Simulation summary

We ran PBEsol on tetragonal AlFe2Mn4Pb (No. 139) and found that its volume of the unit cell is 206.9 Å³ and its number of formula units Z is 2.
When hexagonal Au2BGaSi2 (No. 187) is calculated with PBEsol, the unit cell volume (Z = 1) is 94.72 Å³.
We ran SevenNet-l3i5 (machine-learned potential) on monoclinic HgMg2Te4Zn (No. 6) and found that its volume of the conventional unit cell is 271.3 Å³ and its number of formula units Z is 1.
When monoclinic Pa3RhSn3Tc2 (No. 12) is calculated with r2SCAN, the unit cell volume (36 atoms) is 810.7 Å³.
When hexagonal CaCs2I6Sc (No. 187) is calculated with r²SCAN+rVV10, the cell volume V is 847.0 Å³, the number of formula units Z is 2 and the volume per atom is 42.35 Å³.
We ran r2SCAN on monoclinic Na3CoF6 (sodium hexafluorocobaltate) (No. 14) and found that its unit-cell volume is 232.4 Å³ and its number of formula units Z is 2.
We ran r2SCAN on monoclinic Co10InNi2Rh3 (No. 6) and found that its unit cell volume (16 atoms) is 194.3 Å³ and its volume per atom is 12.14 Å³.
We ran HSE12s on orthorhombic HfNiSi3Ta (No. 38) and found that its unit-cell volume is 182.2 Å³ and its number of formula units Z is 2.
When triclinic As4BrC12F31N12 (No. 1) is calculated with HSE06+D3, the conventional cell volume is 847.2 Å³ and the number of atoms in the cell is 60.
We ran r²SCAN+rVV10 on hexagonal BaCl6Hf (No. 176) and found that its volume of the unit cell is 476.5 Å³ and its number of atoms in the cell is 16.
When cubic F6TiY (No. 225) is calculated with r2SCAN, the unit cell volume (32 atoms) is 567.3 Å³.
We ran MACE-MPA-0 (machine-learned potential) on tetragonal ScNbO4 (scandium orthoniobate) (No. 88) and found that its cell volume is 272.9 Å³ and its number of atoms in the cell is 24.
We ran PBEsol on BaCaGa (P-1) and found that its volume of the unit cell (Z = 2) is 203.2 Å³.
When tetragonal Co4NbW2 (No. 107) is calculated with PBEsol, the volume of the conventional unit cell is 180.8 Å³, the number of atoms in the cell is 14 and the volume per atom is 12.91 Å³.
When Ca4Ni6WO16 (Fmm2) is calculated with PBE+U, the volume of the conventional unit cell (Z = 4) is 1801 Å³.
When cubic BiKN2 (No. 227) is calculated with LDA, the conventional cell volume is 904.8 Å³ and the number of atoms in the cell is 32.